Simulation summary

## CoRh$_7$ (Fm-3m)
HISS results
remark: not the ground state
unit-cell volume: 428.2 Å³
number of formula units Z: 4

## CsLuI$_2$Cl$_2$ (C2/c)
r²SCAN+rVV10 results
unit-cell volume (Z = 4): 988.1 Å³

## SrLaAu2P2 (P-3m1)
PET-MAD-S 1.6 (machine-learned potential) results
unit-cell volume: 137.5 Å³
number of atoms in the cell: 6
volume per atom: 22.91 Å³

## Cs2MgPbSe3S (Cm)
SevenNet-l3i5 (machine-learned potential) results
cell volume V (Z = 2): 571.5 Å³